Calculated properties

According to rVV10, SnPdTe3S (Cm) has an average of the 6 shortest interatomic distances from the Sn site of 3.037 angstrom.